First-principles data

Bi2TeS2 (space group R3m) was studied in HSE06 with spin–orbit coupling, where its undoped conductivity over relaxation time (a, 300 K) equals 0.0033 ×10¹⁸ per Ω m s, its undoped conductivity over relaxation time (a, 600 K) equals 0.19 ×10¹⁸ per Ω m s, its undoped conductivity over relaxation time (a, 900 K) equals 1.0 ×10¹⁸ per Ω m s, its undoped conductivity over relaxation time (c, 600 K) equals 0.059 ×10¹⁸ per Ω m s and its undoped conductivity over relaxation time (c, 900 K) equals 0.26 ×10¹⁸ per Ω m s.
Within r²SCAN with spin–orbit coupling, GeSe2 (space group Fdd2, No. 43) (remark: The holes are so heavy that they may hop rather than move in bands, which the calculation assumes) is found to have a undoped conductivity over relaxation time (900 K) of 0.00014 ×10¹⁸ per Ω m s.
Within HSE06 with spin–orbit coupling, Ag3SbS4 (space group I-42m, No. 121) is found to have a undoped conductivity over relaxation time (a, 600 K) of 6.9e-05 ×10¹⁸ per Ω m s, a undoped conductivity over relaxation time (a, 900 K) of 0.0060 ×10¹⁸ per Ω m s, a undoped conductivity over relaxation time (c, 600 K) of 7.2e-05 ×10¹⁸ per Ω m s and a undoped conductivity over relaxation time (c, 900 K) of 0.0062 ×10¹⁸ per Ω m s.
Within r²SCAN with spin–orbit coupling, Ba2ZnAs2 (space group Ibam, No. 72) (remark: The undoped crystal's own electrons and holes change the coefficient by 10 μV/K or more up to 10¹⁹ per cm³ at 900 K, and the second set's often at heavier doping and lower temperature too. Those values hang on the gap, and on giving electrons and holes the same relaxation time. r2SCAN usually makes a gap too narrow. HSE06 gives these bands a gap of 1.11 eV) is found to have a undoped conductivity over relaxation time (600 K) of 0.0020 ×10¹⁸ per Ω m s and a undoped conductivity over relaxation time (900 K) of 0.063 ×10¹⁸ per Ω m s.
Within r²SCAN with spin–orbit coupling, TlSmSe2 (space group R-3m, No. 166) is found to have a undoped conductivity over relaxation time (900 K) of 0.0022 ×10¹⁸ per Ω m s.
BaSr2AsN (space group P4/mmm) was studied in HSE06 with spin–orbit coupling, where its undoped conductivity over relaxation time (300 K) equals 8.2e-05 ×10¹⁸ per Ω m s, its undoped conductivity over relaxation time (600 K) equals 0.029 ×10¹⁸ per Ω m s and its undoped conductivity over relaxation time (900 K) equals 0.28 ×10¹⁸ per Ω m s.
Within HSE06 hybrid DFT, PrCd3P3 (space group P63/mmc, No. 194) is found to have a undoped conductivity over relaxation time (a, 600 K) of 0.00087 ×10¹⁸ per Ω m s and a undoped conductivity over relaxation time (a, 900 K) of 0.038 ×10¹⁸ per Ω m s.
Within HSE06 with spin–orbit coupling, Sr2ZnAs2 (space group Cmc21) is found to have a undoped conductivity over relaxation time (a, 600 K) of 5.4e-05 ×10¹⁸ per Ω m s, a undoped conductivity over relaxation time (a, 900 K) of 0.0044 ×10¹⁸ per Ω m s, a undoped conductivity over relaxation time (b, 600 K) of 4e-05 ×10¹⁸ per Ω m s, a undoped conductivity over relaxation time (b, 900 K) of 0.0025 ×10¹⁸ per Ω m s, a undoped conductivity over relaxation time (c, 600 K) of 4.5e-05 ×10¹⁸ per Ω m s and a undoped conductivity over relaxation time (c, 900 K) of 0.0033 ×10¹⁸ per Ω m s.
TlLuTe2 (space group R-3m, No. 166) was studied in HSE06 with spin–orbit coupling, where its undoped conductivity over relaxation time (600 K) equals 0.0035 ×10¹⁸ per Ω m s and its undoped conductivity over relaxation time (900 K) equals 0.078 ×10¹⁸ per Ω m s.
Within HSE06 with spin–orbit coupling, Ca3SbAs (space group Pmmn, No. 59) is found to have a undoped conductivity over relaxation time (600 K) of 3.9e-05 ×10¹⁸ per Ω m s and a undoped conductivity over relaxation time (900 K) of 0.0038 ×10¹⁸ per Ω m s.
Within r²SCAN with spin–orbit coupling, In2Te5 (space group C2/m) (remark: The undoped crystal's own electrons and holes change the coefficient by 10 μV/K or more up to 10¹⁹ per cm³ at 900 K, and the second set's often at heavier doping and lower temperature too. Those values hang on the gap, and on giving electrons and holes the same relaxation time. r2SCAN usually makes a gap too narrow) is found to have a undoped conductivity over relaxation time (600 K) of 0.0023 ×10¹⁸ per Ω m s and a undoped conductivity over relaxation time (900 K) of 0.064 ×10¹⁸ per Ω m s.
Within r²SCAN with spin–orbit coupling, Li2B2Se5 (space group C2/c) is found to have a undoped conductivity over relaxation time (900 K) of 3.5e-05 ×10¹⁸ per Ω m s.
Sr2Zn2Sb2O (space group P63/mmc, No. 194) was studied in r²SCAN with spin–orbit coupling (remark: The undoped crystal's own electrons and holes change the coefficient by 10 μV/K or more up to 10¹⁸ per cm³ at 900 K, and the second set's often at heavier doping and lower temperature too. Those values hang on the gap, and on giving electrons and holes the same relaxation time. r2SCAN usually makes a gap too narrow. HSE06 gives these bands a gap of 0.94 eV), where its undoped conductivity over relaxation time (a, 600 K) equals 0.0073 ×10¹⁸ per Ω m s and its undoped conductivity over relaxation time (a, 900 K) equals 0.13 ×10¹⁸ per Ω m s.
Within r²SCAN with spin–orbit coupling, Pb7SnTe8 (space group Fm-3m, No. 225) (remark: The undoped crystal's own electrons and holes change the coefficient by 10 μV/K or more up to 10¹⁹ per cm³ at 300 K, up to 10¹⁹ at 600 K and up to 10²⁰ at 900 K, and the second set's often at heavier doping and lower temperature too. Those values, of which some even have their sign reversed, hang on the overlap, and on giving electrons and holes the same relaxation time. r2SCAN can close a real gap. HSE06 gives these bands no gap) is found to have a undoped conductivity over relaxation time (300 K) of 1.1 ×10¹⁸ per Ω m s, a undoped conductivity over relaxation time (600 K) of 2.8 ×10¹⁸ per Ω m s and a undoped conductivity over relaxation time (900 K) of 6.2 ×10¹⁸ per Ω m s.
Within r²SCAN with spin–orbit coupling, BaInGeF (space group P4/nmm) (remark: The undoped crystal's own electrons and holes change the coefficient by 10 μV/K or more up to 10²⁰ per cm³ at 300 K, up to 10²¹ at 600 K and up to 10²¹ at 900 K, and the second set's often at heavier doping and lower temperature too. Those values, of which some even have their sign reversed, hang on the overlap, and on giving electrons and holes the same relaxation time. r2SCAN can close a real gap. HSE06 gives these bands no gap) is found to have a undoped conductivity over relaxation time (a, 300 K) of 150 ×10¹⁸ per Ω m s, a undoped conductivity over relaxation time (a, 600 K) of 160 ×10¹⁸ per Ω m s and a undoped conductivity over relaxation time (a, 900 K) of 170 ×10¹⁸ per Ω m s.
Within r²SCAN with spin–orbit coupling, AlTaS4 (space group P2/m) (remark: The undoped crystal's own electrons and holes change the coefficient by 10 μV/K or more up to 10¹⁸ per cm³ at 300 K, up to 10²⁰ at 600 K and up to 10²⁰ at 900 K, and the second set's often at heavier doping and lower temperature too. Those values, of which some even have their sign reversed, hang on the gap, and on giving electrons and holes the same relaxation time. r2SCAN usually makes a gap too narrow. HSE06 gives these bands a gap of 0.55 eV) is found to have a undoped conductivity over relaxation time (best conducting, 300 K) of 0.12 ×10¹⁸ per Ω m s, a undoped conductivity over relaxation time (best conducting, 600 K) of 2.7 ×10¹⁸ per Ω m s, a undoped conductivity over relaxation time (best conducting, 900 K) of 10 ×10¹⁸ per Ω m s, a undoped conductivity over relaxation time (second, 300 K) of 0.069 ×10¹⁸ per Ω m s, a undoped conductivity over relaxation time (second, 600 K) of 1.1 ×10¹⁸ per Ω m s and a undoped conductivity over relaxation time (second, 900 K) of 3.1 ×10¹⁸ per Ω m s.
Zr3Pd4Bi4 (space group I-42m) was studied in r²SCAN with spin–orbit coupling (remark: The undoped crystal's own electrons and holes change the coefficient by 10 μV/K or more up to 10¹⁹ per cm³ at 600 K and up to 10²⁰ at 900 K, and the second set's often at heavier doping and lower temperature too. Those values, of which some even have their sign reversed, hang on the gap, and on giving electrons and holes the same relaxation time. HSE06 gives these bands a gap of 0.54 eV), where its undoped conductivity over relaxation time (300 K) equals 0.00044 ×10¹⁸ per Ω m s, its undoped conductivity over relaxation time (600 K) equals 0.081 ×10¹⁸ per Ω m s and its undoped conductivity over relaxation time (900 K) equals 0.64 ×10¹⁸ per Ω m s.
Ag2S (space group Cmcm, No. 63) was studied in r²SCAN with spin–orbit coupling, where its undoped conductivity over relaxation time (a, 900 K) equals 0.0022 ×10¹⁸ per Ω m s, its undoped conductivity over relaxation time (b, 900 K) equals 0.0017 ×10¹⁸ per Ω m s and its undoped conductivity over relaxation time (c, 900 K) equals 0.00091 ×10¹⁸ per Ω m s.
Cu3SbSe4 (space group I-42m) was studied in r²SCAN with spin–orbit coupling (remark: The undoped crystal's own electrons and holes change the coefficient by 10 μV/K or more up to 10²¹ per cm³ at 300 K, up to 10²¹ at 600 K and up to 10²¹ at 900 K, and the second set's often at heavier doping and lower temperature too. Those values hang on the overlap, and on giving electrons and holes the same relaxation time. r2SCAN can close a real gap. HSE06 gives these bands no gap), where its undoped conductivity over relaxation time (a, 300 K) equals 68 ×10¹⁸ per Ω m s, its undoped conductivity over relaxation time (a, 600 K) equals 71 ×10¹⁸ per Ω m s, its undoped conductivity over relaxation time (a, 900 K) equals 77 ×10¹⁸ per Ω m s, its undoped conductivity over relaxation time (c, 300 K) equals 42 ×10¹⁸ per Ω m s, its undoped conductivity over relaxation time (c, 600 K) equals 43 ×10¹⁸ per Ω m s and its undoped conductivity over relaxation time (c, 900 K) equals 47 ×10¹⁸ per Ω m s.
ZnGaAlTe4 (space group I-4, No. 82) was studied in HSE06 with spin–orbit coupling, where its undoped conductivity over relaxation time (a, 900 K) equals 0.00015 ×10¹⁸ per Ω m s and its undoped conductivity over relaxation time (c, 900 K) equals 0.00013 ×10¹⁸ per Ω m s.
Within r²SCAN with spin–orbit coupling, CuH (space group P63mc, No. 186) (remark: The undoped crystal's own electrons and holes change the coefficient by 10 μV/K or more up to 10¹⁸ per cm³ at 600 K and up to 10¹⁹ at 900 K, and the second set's often at heavier doping and lower temperature too. Those values hang on the gap, and on giving electrons and holes the same relaxation time. r2SCAN usually makes a gap too narrow. HSE06 gives these bands a gap of 1.46 eV) is found to have a undoped conductivity over relaxation time (600 K) of 0.012 ×10¹⁸ per Ω m s and a undoped conductivity over relaxation time (900 K) of 0.23 ×10¹⁸ per Ω m s.
Rb2TeSe4 (space group C2/m) was studied in r²SCAN with spin–orbit coupling (remark: The undoped crystal's own electrons and holes change the coefficient by 10 μV/K or more up to 10¹⁸ per cm³ at 900 K, and the second set's often at heavier doping and lower temperature too. Those values hang on the gap, and on giving electrons and holes the same relaxation time. r2SCAN usually makes a gap too narrow. HSE06 gives these bands a gap of 1.62 eV), where its undoped conductivity over relaxation time (best conducting, 600 K) equals 0.00043 ×10¹⁸ per Ω m s, its undoped conductivity over relaxation time (best conducting, 900 K) equals 0.034 ×10¹⁸ per Ω m s, its undoped conductivity over relaxation time (second, 600 K) equals 0.00012 ×10¹⁸ per Ω m s, its undoped conductivity over relaxation time (second, 900 K) equals 0.0075 ×10¹⁸ per Ω m s, its undoped conductivity over relaxation time (third, 600 K) equals 0.00011 ×10¹⁸ per Ω m s and its undoped conductivity over relaxation time (third, 900 K) equals 0.0070 ×10¹⁸ per Ω m s.
Within r²SCAN with spin–orbit coupling, Ga4SnSb2Se (space group I-42m, No. 121) (remark: The undoped crystal's own electrons and holes change the coefficient by 10 μV/K or more up to 10¹⁹ per cm³ at 600 K and up to 10¹⁹ at 900 K, and the second set's often at heavier doping and lower temperature too. Those values, of which some even have their sign reversed, hang on the gap, and on giving electrons and holes the same relaxation time. r2SCAN usually makes a gap too narrow. HSE06 gives these bands a gap of 0.59 eV) is found to have a undoped conductivity over relaxation time (a, 300 K) of 0.0073 ×10¹⁸ per Ω m s, a undoped conductivity over relaxation time (a, 600 K) of 0.22 ×10¹⁸ per Ω m s, a undoped conductivity over relaxation time (a, 900 K) of 1.0 ×10¹⁸ per Ω m s, a undoped conductivity over relaxation time (c, 300 K) of 0.0090 ×10¹⁸ per Ω m s, a undoped conductivity over relaxation time (c, 600 K) of 0.25 ×10¹⁸ per Ω m s and a undoped conductivity over relaxation time (c, 900 K) of 1.1 ×10¹⁸ per Ω m s.
SrCuScSeS2 (space group Cmcm, No. 63) was studied in r²SCAN with spin–orbit coupling (remark: The undoped crystal's own electrons and holes change the coefficient by 10 μV/K or more up to 10¹⁸ per cm³ at 900 K, and the second set's often at heavier doping and lower temperature too. Those values hang on the gap, and on giving electrons and holes the same relaxation time. r2SCAN usually makes a gap too narrow. HSE06 gives these bands a gap of 1.68 eV), where its undoped conductivity over relaxation time (a, 600 K) equals 0.00044 ×10¹⁸ per Ω m s, its undoped conductivity over relaxation time (a, 900 K) equals 0.024 ×10¹⁸ per Ω m s, its undoped conductivity over relaxation time (b, 600 K) equals 7e-05 ×10¹⁸ per Ω m s, its undoped conductivity over relaxation time (b, 900 K) equals 0.0033 ×10¹⁸ per Ω m s, its undoped conductivity over relaxation time (c, 600 K) equals 0.00019 ×10¹⁸ per Ω m s and its undoped conductivity over relaxation time (c, 900 K) equals 0.011 ×10¹⁸ per Ω m s.